Simulation summary

| crystal | symmetry | method | result |
|---|---|---|---|
| NaZnAl2N3 | Pbam | r2SCAN | volume of the unit cell 639.5 Å³; number of formula units Z 8 |
| NaSbSe$_{2}$ | Pc | r2SCANh | unit cell volume (8 atoms) 226.6 Å³ |